Simulation summary

Crystal & Symmetry & System & Method & Remark & Result \\
\hline
Mg3CrO6 & R3 & - & HSE06+BSE & - & binding energy E$_{b}$ of the lowest-energy direct exciton 0.609 eV; lowest bright exciton energy 1.718 eV; threshold energy for strong absorption (10 per micrometer) 1.587 eV \\
Sb$_{2}$Se$_{3}$(101) (Pnma) covered by Rb$_{2}$O(111) (Fm$\bar{3}$m), coincidence cell 3 & - & - & r²SCAN+rVV10 & - & separation work 0.334 J/m^2; shortest interatomic distance across the interface 3.35 Å; dipole potential step across the interface -2.99 eV \\
Hf$_{2}$Ni$_{2}$Ga & P4/mbm & - & r²SCAN & - & modulus of the nickel nuclear quadrupole coupling e²Qq/h 22.7 MHz; highest-frequency Ni NQR line 12.0 MHz; main component V$_{zz}$ of the EFG tensor at Ga 6.49 ×10²¹ V/m²; EFG asymmetry (Ga) 0.00; modulus of the gallium nuclear quadrupole coupling e²Qq/h 26.8 MHz; highest-frequency Ga NQR line 13.4 MHz \\
Sr$_{2}$I$_{3}$Cl & C2/m & - & r²SCAN+rVV10 & - & average Bader volume of Sr 20.1 Å³; average Bader volume of I 53.5 Å³; average Bader volume of Cl 33.2 Å³ \\
La7RhCl12 & R-3 & - & r²SCAN+rVV10 & - & convex hull distance ΔE$_{hull}$ 119 meV per atom; crystal binding energy relative to isolated atoms 4.87 eV/atom; ρ 3.71 g/cm3 \\
Mn3(SeO3)3·H2O & P-1 & - & HSE06 & - & computed E$_{g}$^dir 4.03 eV \\
AgHg$_{2}$GaS$_{2}$Se$_{2}$ & Cm & lattice parameters set to AgCd$_{2}$GaS$_{2}$Se$_{2}$ values & HSE06 & - & computed smallest direct gap 0.661 eV \\
Y$_{3}$Pd$_{13}$B$_{2}$ & P6/mmm & - & r²SCAN & - & spectral reflectance R(λ) at 450 nm 55 %; spectral reflectance R(λ) at 550 nm 56 %; spectral reflectance R(λ) at 633 nm 60 %; spectral reflectance R(λ) at 650 nm 61 % \\
Tl$_{2}$Sn$_{2}$Si$_{2}$O$_{7}$ & P$\bar{3}$m1 & - & r²SCAN & - & convex hull distance ΔE$_{hull}$ 0.0 meV per atom; crystal binding energy relative to isolated atoms 5.13 eV/atom; ρ 6.22 g/cm3; formation energy E$_{f}$ calculated with spin–orbit coupling (SOC) -2.025 eV/atom \\
Cu$_{2}$ZnZrS$_{4}$ & I$\bar{4}$2m & - & r²SCAN shifted to the HSE06 gap & - & refractive index at 589 nm (E ⊥ c) 2.98; index of refraction for c-polarized light (589 nm) 3.10 \\
NbMn$_{4}$Pb & F$\bar{4}$3m & - & PBEsol & - & magnetic moment 0.6 Bohr magnetons per atom \\
MgPdAuZn & Pmmm & - & r²SCAN & - & NN Au–Zn separation 2.74 Å; NN Mg–Pd separation 2.74 Å \\
gallium(III) telluride (Ga$_{2}$Te$_{3}$) & Cc & hole transport & r²SCAN with spin–orbit coupling & The undoped crystal's own electrons and holes change the coefficient by 10 μV/K or more up to 10¹⁸ per cm³ at 900 K, and the second set's often at heavier doping and lower temperature too. Those values hang on the gap, and on giving electrons and holes the same relaxation time. r2SCAN usually makes a gap too narrow. HSE06 gives these bands a gap of 1.15 eV & S (600 K, doping 1e+18 cm⁻³) 509 μV K⁻¹; S (600 K, doping 1e+19 cm⁻³) 317 μV K⁻¹; S (600 K, doping 1e+20 cm⁻³) 156 μV K⁻¹; S (600 K, doping 1e+21 cm⁻³) 62 μV K⁻¹ \\
Mn$_{2}$Co$_{3}$Al & Cmmm & (010) facet, t$_{film}$ = 17.8 Å & r²SCAN & - & magnetic moment 1.5 Bohr magnetons per atom \\
K$_{2}$TeCl$_{4}$ & I4/mmm & - & r²SCAN+rVV10 & - & NN Te–Cl separation 2.61 Å; NN K–Cl separation 3.24 Å \\
amorphous SiNO (atomic ratio Si:N:O = 40:40:20) & - & N vacancy, site-averaged, E$_{F}$ − E$_{VBM}$ = 0, N$_{2}$ molecules as the reservoir & HSE06 & this method failed its lab check in oxides; a learned potential made the glass; a lower structure may be missing & defect formation energy (q = +1) 1.05 eV; defect formation energy (q = 0) 3.74 eV; defect formation energy (q = -1) 6.77 eV \\
IrRh$_{2}$Pt & I$\bar{4}$m2 & - & PBEsol & - & c$_{13}$ 232.6 GPa; c$_{33}$ 491.3 GPa; c$_{44}$ 205.4 GPa; VRH Poisson's ratio 0.272; longitudinal sound speed in the polycrystalline material 5.569 km s⁻¹; polycrystalline transverse sound velocity 3.115 km s⁻¹ \\
KCuO$_{2}$(110) (Cmcm) covered by WB$_{2}$(0001) (P6$_{3}$/mmc) & - & - & r²SCAN+rVV10 & - & shortest interatomic distance across the interface 2.11 Å; dipole potential step across the interface 2.22 eV \\
Ba$_{2}$Au$_{4}$ZnSi$_{3}$ & P$\bar{4}$m2 & - & r²SCAN & - & average Bader volume of Ba 24.2 Å³; average Bader volume of Au 24.9 Å³; average Bader volume of Zn 14.7 Å³; average Bader volume of Si 17.4 Å³ \\
NbV$_{3}$(PO$_{4}$)$_{6}$ & P1 & - & r²SCAN+U & - & main component V$_{zz}$ of the EFG tensor at Nb 2.93 ×10²¹ V/m²; EFG asymmetry (Nb) 0.24; modulus of the niobium nuclear quadrupole coupling e²Qq/h 22.7 MHz; highest-frequency Nb NQR line 3.76 MHz \\
NbCoAs & Pnma & - & r²SCAN with spin–orbit coupling & - & magnetic anisotropy constant K 0.49 MJ/m³; magneto-crystalline anisotropy energy E$_{MCA}$ 0.13 meV per magnetic atom; magnetic anisotropy field H$_{K}$ 5.4 T; dimensionless magnetic hardness (κ) 3.46; BH_max limit 10 kJ/m³; spin magnetization μ₀M 0.23 T \\
Y$_{2}$Pt$_{2}$Au & P4/mbm & - & r²SCAN & - & yttrium 4d occupation number per atom 2.0; yttrium 4d band centre (filled states only, Fermi level at zero) -3.23 eV; platinum 5d occupation number per atom 9.1; platinum 5d band centre (filled states only, Fermi level at zero) -3.48 eV; gold 5d occupation number per atom 9.7; gold 5d band centre (filled states only, Fermi level at zero) -4.47 eV \\
M'-fergusonite europium orthotantalate & - & - & HSE06 & - & clamped-ion dielectric permittivity ε(∞) 4.24; refractive index 2.06; linear birefringence 0.107; below-gap reflectance 0.120; clamped-ion polarisability 9.45 Å³ per formula unit \\
Ti2OF5 & P3221 & - & HSE06 & - & clamped-ion dielectric permittivity ε(∞) 4.14; refractive index 2.03; linear birefringence 0.408; below-gap reflectance 0.116; clamped-ion polarisability 13.7 Å³ per formula unit \\